DFT results

- VNi<sub>4</sub>Pt (No. 216): r2SCAN site moments (V) -0.49 μB, site moments (Ni) 0.40 μB, site moments (Pt) 0.06 μB